Simulation summary

crystal; space group; functional; remark; result
glassy Y-Hf-Zr-O-N (cation ratio Y:Hf:Zr = 67:26:7, N/(N+O) = 0.44); -; r2SCAN+rVV10; a learned potential made the glass; "density 6.264 g/cm³; Young's modulus 113.878 GPa; mean coordination of the cations 5.631; mean bond length 2.254 Å; formation energy -2.824 eV/atom"
Ta4 W3; No. 191; DFT (r2SCAN); -; "density 17.12 g/cm³; energy above competing phases 87 meV/atom; cohesive energy 7.97 eV/atom; states at Fermi level 0.90 per eV per atom"